Calculated properties

Compound & Symmetry & System & Method & Average volume per atom [Å^3/atom] \\
\hline
KGaBr4 & Ama2 & - & r²SCAN+rVV10 & 34.3 \\
ordered ZnS0.5Se0.5 & P-4m2, #115 & (001) plane strained biaxially by +1.5% & PBE+D3(BJ) & 21.2 \\
lithium cadmium chloride (Li2CdCl4) & Pbam, #55 & - & r²SCAN+rVV10 & 20.2 \\
SrSiTeO6 & P6322 & - & r²SCAN & 12.8 \\